Calculated properties

CeAsO in No. 129 | PBE | unit cell volume 105.1 Å³ | number of atoms in the cell 6
Li4OS in No. 215 | MACE-MPA-0 (machine-learned potential) | unit cell volume (Z = 1) 108.5 Å³